Q: What does MACE-MPA-0 (machine-learned potential) give for tetragonal Fe1 Ta1 Ti2 (space group P4/mmm, no. 123)?
A: The unit-cell volume is 61.12 Å³ and the number of formula units Z is 1.

Task: estimate the r2SCAN+rVV10 result for monoclinic Hf2 S3 Se3 (space group Pm, no. 6).
Answer: volume of the conventional unit cell 179.4 Å³ and number of formula units Z 1

Task: estimate the rMS-RPBEl result for ZrIn6 (space group Fm-3m).
Answer: volume of the unit cell 709.8 Å³ and number of atoms in the cell 28

Q: What does GGA-PBE give for monoclinic Ge5 Hf1 N8 (space group Pm, no. 6)?
A: The unit cell volume is 191.5 Å³ and the number of formula units Z is 1.

Task: estimate the rSCAN result for cubic copper(II) telluride (CuTe) (space group Fm-3m, no. 225).
Answer: volume of the conventional unit cell 162.8 Å³, number of atoms in the cell 8 and volume per atom 20.34 Å³

Q: What does GGA-PBEsol give for Mg2LaTaO6 (space group R-3)?
A: The unit-cell volume (hexagonal axes) is 383.1 Å³ and the number of formula units Z is 3.

Task: estimate the PET-OMat-S (machine-learned potential) result for tetragonal Ba1 P2 Zr1 (space group P4/nmm, no. 129).
Answer: cell volume (Z = 2) 231.9 Å³

Task: estimate the revPBE result for trigonal Al3 Ga1 N4 (space group P3m1, no. 156).
Answer: unit cell volume 88.57 Å³ and number of formula units Z 1

Task: estimate the PET-OMAD-S (machine-learned potential) result for BeHgS2 (space group Pmc21).
Answer: unit cell volume (Z = 2) 151.3 Å³

Task: estimate the r²SCAN result for AgCr2As2S4 (space group P3m1).
Answer: volume of the unit cell (Z = 1) 171.4 Å³

Task: estimate the GGA-PBEsol result for monoclinic Ga1 In1 Se2 Te2 Zn1 (space group C2, no. 5).
Answer: cell volume V 394.2 Å³ and number of atoms in the cell 14

Q: What does HISS give for hexagonal Au1 C2 Fe4 Ge1 (space group P-6m2, no. 187) (remark: doubtful)?
A: The cell volume V is 96.82 Å³ and the number of atoms in the cell is 8.

Task: estimate the GGA-PBE result for orthorhombic Ga1 Ni1 Pr1 (space group Pnma, no. 62).
Answer: unit-cell volume 234.4 Å³ and number of formula units Z 4

Task: estimate the r²SCAN result for triclinic ordered Hg0.5Cd0.5P4 (space group P-1, no. 2).
Answer: volume of the conventional unit cell (10 atoms) 211.2 Å³ and volume per atom 21.12 Å³

Q: What does r2SCAN+rVV10 give for Ba6SbAs2P (space group P21/c)?
A: The cell volume is 846.2 Å³ and the number of formula units Z is 2.

Q: What does GGA-PBEsol give for Ba2Sc2O5 (space group P4/mmm)?
A: The unit cell volume is 138.4 Å³, the number of atoms in the cell is 9 and the volume per atom is 15.38 Å³.